Simulation summary

* Sc3Zr2Zn3 in Immm: r2SCAN states at the Fermi level per eV per atom of its element (Sc 3d) 0.88, states at the Fermi level per eV per atom of its element (Zr 4d) 0.71, states at the Fermi level per eV per atom of its element (Zn 3d) 0.014